{"compound": "Zn2GeSe4", "space_group": "I-4", "method": "r2SCAN meta-GGA", "remark": "signs depend on the cell's orientation", "ionic contribution to the clamped EO tensor element r63 [pm/V]": -0.11, "ionic contribution to the clamped EO tensor element r41 [pm/V]": 0.13, "ionic contribution to the clamped EO tensor element r51 [pm/V]": 0.43, "ionic contribution to the clamped EO tensor element r13 [pm/V]": -0.03}
{"compound": "La4O4Se2S", "space_group": "Amm2", "method": "r2SCAN meta-GGA", "remark": "signs depend on the cell's orientation", "ionic contribution to the clamped EO tensor element r13 [pm/V]": 7.34, "ionic contribution to the clamped EO tensor element r51 [pm/V]": 5.86, "ionic contribution to the clamped EO tensor element r33 [pm/V]": 0.85, "ionic contribution to the clamped EO tensor element r42 [pm/V]": -0.28, "ionic contribution to the clamped EO tensor element r23 [pm/V]": -0.14}
{"compound": "orthorhombic Sn4OF6", "space_group": "#19", "method": "r2SCAN meta-GGA", "remark": "signs depend on the cell's orientation", "ionic contribution to the clamped EO tensor element r63 [pm/V]": 1.09, "ionic contribution to the clamped EO tensor element r52 [pm/V]": 0.33, "ionic contribution to the clamped EO tensor element r41 [pm/V]": 0.32}
{"compound": "monoclinic MgZnS2", "space_group": "#8", "method": "r2SCAN meta-GGA", "remark": "signs depend on the cell's orientation", "ionic contribution to the clamped EO tensor element r21 [pm/V]": -0.05, "ionic contribution to the clamped EO tensor element r13 [pm/V]": 0.00, "ionic contribution to the clamped EO tensor element r62 [pm/V]": -0.03, "ionic contribution to the clamped EO tensor element r51 [pm/V]": -0.21, "ionic contribution to the clamped EO tensor element r11 [pm/V]": -0.16, "ionic contribution to the clamped EO tensor element r33 [pm/V]": 0.00}
{"compound": "monoclinic zirconium pentatelluride", "space_group": "#8", "method": "r2SCAN and r2SCAN+rVV10", "remark": "signs depend on the cell's orientation", "ionic contribution to the clamped EO tensor element r42 [pm/V]": 15.7, "ionic contribution to the clamped EO tensor element r11 [pm/V]": -3.03, "ionic contribution to the clamped EO tensor element r51 [pm/V]": -5.00, "ionic contribution to the clamped EO tensor element r62 [pm/V]": -5.63, "ionic contribution to the clamped EO tensor element r21 [pm/V]": -4.92, "ionic contribution to the clamped EO tensor element r53 [pm/V]": -1.28}
{"compound": "Ge2SeS3", "space_group": "Cm", "method": "r2SCAN and r2SCAN+rVV10", "remark": "signs depend on the cell's orientation", "ionic contribution to the clamped EO tensor element r11 [pm/V]": -0.03, "ionic contribution to the clamped EO tensor element r23 [pm/V]": -0.01, "ionic contribution to the clamped EO tensor element r33 [pm/V]": 0.33, "ionic contribution to the clamped EO tensor element r42 [pm/V]": 0.16, "ionic contribution to the clamped EO tensor element r53 [pm/V]": 0.09, "ionic contribution to the clamped EO tensor element r51 [pm/V]": 0.17}
{"compound": "trigonal ZnHfN2", "space_group": "#156", "method": "r2SCAN meta-GGA", "remark": "signs depend on the cell's orientation", "ionic contribution to the clamped EO tensor element r22 [pm/V]": 1.56, "ionic contribution to the clamped EO tensor element r51 [pm/V]": 2.07, "ionic contribution to the clamped EO tensor element r33 [pm/V]": 1.26, "ionic contribution to the clamped EO tensor element r13 [pm/V]": -0.15}
{"compound": "tolovkite (IrSbS)", "space_group": "P213", "method": "r2SCAN meta-GGA", "remark": "signs depend on the cell's orientation", "ionic contribution to the clamped EO tensor element r41 [pm/V]": 0.10}
{"compound": "triclinic CaAl2Si6O16", "space_group": "#1", "method": "r2SCAN meta-GGA", "remark": "signs depend on the cell's orientation", "ionic contribution to the clamped EO tensor element r22 [pm/V]": -0.84, "ionic contribution to the clamped EO tensor element r31 [pm/V]": -0.68, "ionic contribution to the clamped EO tensor element r32 [pm/V]": -0.53, "ionic contribution to the clamped EO tensor element r13 [pm/V]": 0.36, "ionic contribution to the clamped EO tensor element r41 [pm/V]": 0.20, "ionic contribution to the clamped EO tensor element r51 [pm/V]": 0.15}
{"compound": "tetragonal CaAg2F8", "space_group": "#97", "method": "r2SCAN meta-GGA", "remark": "signs depend on the cell's orientation", "ionic contribution to the clamped EO tensor element r41 [pm/V]": -0.81}
{"compound": "monoclinic KYGeS4", "space_group": "#4", "method": "r2SCAN and r2SCAN+rVV10", "remark": "signs depend on the cell's orientation", "ionic contribution to the clamped EO tensor element r22 [pm/V]": -2.02, "ionic contribution to the clamped EO tensor element r32 [pm/V]": 0.49, "ionic contribution to the clamped EO tensor element r52 [pm/V]": -0.67, "ionic contribution to the clamped EO tensor element r43 [pm/V]": 0.08, "ionic contribution to the clamped EO tensor element r12 [pm/V]": 0.19, "ionic contribution to the clamped EO tensor element r61 [pm/V]": -0.01}
{"compound": "YScO3", "space_group": "P63cm", "method": "r2SCAN meta-GGA", "remark": "signs depend on the cell's orientation", "ionic contribution to the clamped EO tensor element r33 [pm/V]": -1.47, "ionic contribution to the clamped EO tensor element r13 [pm/V]": 0.46, "ionic contribution to the clamped EO tensor element r51 [pm/V]": 0.35}